DFT results

Q: What does optB88-vdW give for Na5Cl3Br2 (space group Immm)?
A: The cell volume is 483.5 Å³, the number of formula units Z is 2 and the volume per atom is 24.18 Å³.